Calculated properties

r2SCAN meta-GGA gives Li on Be's site next to a vacancy of Be in wurtzite BeO (P63mc) (remark: Li_Be–v_Be can rearrange into a lower defect) a binding energy (positive means attraction) for Li_{Be} (q = -1) + Vac_{Be} (q = +1) → (Li_{Be}–Vac_{Be}) (q = 0) of 0.69 eV, a binding energy (positive means attraction) for Li_{Be} (q = -1) + Vac_{Be} (q = 0) → (Li_{Be}–Vac_{Be}) (q = -1) of 0.21 eV, a binding energy (positive means attraction) for Li_{Be} (q = -1) + Vac_{Be} (q = -1) → (Li_{Be}–Vac_{Be}) (q = -2) of -0.40 eV and a binding energy (positive means attraction) for Li_{Be} (q = -1) + Vac_{Be} (q = -2) → (Li_{Be}–Vac_{Be}) (q = -3) of -1.20 eV.